| Compound | Space group | Functional | Result |
|---|---|---|---|
| Ba₂H₂BrCl₃ | Pm, #6 | PET-OMat-S (machine-learned potential) | conventional cell volume 215.2 Å³; number of atoms in the cell 8; volume per atom 26.90 Å³ |
| PtPbSTe | R3m, #160 | DFT (PBEsol) | unit-cell volume (hexagonal axes, Z = 3) 283.0 Å³; volume per atom 23.58 Å³ |